Computed values

At the r2SCAN+rVV10 level, orthorhombic barium yttrium silver telluride BaYAgTe3 (space group Cmcm) shows a net magnetisation per formula unit of 0.00 μ_B. At the r2SCAN+U level, orthorhombic CaV2O(PO4)2 (space group Pnma) shows a net magnetisation per formula unit of 4.00 μ_B. At the r2SCAN level, Ta2Ga5Co (space group C222) (remark: another spin order may be lower) shows a net magnetisation per formula unit of 1.96 μ_B. According to r2SCAN+rVV10, RbTl2NpCl6 (space group R3) has a net magnetisation per formula unit of 4.0 μ_B. At the PBE0 level, orthorhombic barium samarium copper oxide BaSm2CuO5 (space group Pnma) (remark: in its own antiferromagnetic order; 4f moments left out) shows a net magnetisation per formula unit of 0.00 μ_B. At the r2SCAN level, orthorhombic tantalum vanadium carbide Ta3VC4 (space group Cmmm) shows a net magnetisation per formula unit of 0.00 μ_B. According to r2SCAN, CsCl-type YbRu has a net magnetisation per formula unit of 0.00 μ_B. According to r2SCAN+rVV10, monoclinic potassium osmium oxide K2Os3O8 (space group C2/m) has a net magnetisation per formula unit of 0.00 μ_B. According to r2SCAN+D4, monoclinic BiHgO2Cl (space group P21/m) has a net magnetisation per formula unit of 0.00 μ_B. At the r2SCAN level, rhombohedral KAcN2H2 (space group R-3m) shows a net magnetisation per formula unit of 0.00 μ_B. According to r2SCAN+U, triclinic barium nickel cobalt oxide BaNi7Co6O18 (space group P-1) has a net magnetisation per formula unit of 0.00 μ_B. According to HSE06, NaAl11O17 (space group P63/mmc) has a net magnetisation per formula unit of 0.00 μ_B. According to PBEsol, cubic cesium dysprosium copper chloride Cs2DyCuCl6 (space group Fm-3m) (remark: another spin order may be lower) has a net magnetisation per formula unit of 5.0 μ_B. At the PBEsol level, tetragonal intermetallic NbTa2Fe3 (space group P4/mmm) shows a net magnetisation per formula unit of 2.65 μ_B. At the r2SCAN+rVV10 level, Ag3PO4 (space group P-43n) shows a net magnetisation per formula unit of 0.00 μ_B. According to r2SCAN+rVV10, La2ZrS5 (space group Pnma) has a net magnetisation per formula unit of 0.00 μ_B. According to HSE06, monoclinic strontium zinc titanium oxide Sr7ZnTi12O32 (space group Cm) has a net magnetisation per formula unit of 0.00 μ_B. At the revPBE+D3 level, orthorhombic iron aluminum silicide Fe3Al2Si4 (space group Cmcm) shows a net magnetisation per formula unit of 0.00 μ_B. At the r2SCAN level, orthorhombic KTeF5 (space group Pbcm) shows a net magnetisation per formula unit of 0.00 μ_B. According to LDA, orthorhombic intermetallic FePtNi2 (space group F222) (remark: another spin order may be lower) has a net magnetisation per formula unit of 4.36 μ_B. According to r2SCAN+U, orthorhombic nickel iron oxide NiFe10O16 (space group C2221) has a net magnetisation per formula unit of 12.00 μ_B. According to r2SCAN, trigonal barium strontium iodide Ba2Sr5I12 (space group P-3m1) has a net magnetisation per formula unit of 0.00 μ_B. According to r2SCAN, trigonal intermetallic Sc3Ir2Cu (space group P-3m1) has a net magnetisation per formula unit of 0.00 μ_B. At the r2SCAN level, orthorhombic gallium neptunium oxide GaNpO (space group Pmmn) shows a net magnetisation per formula unit of 4.33 μ_B.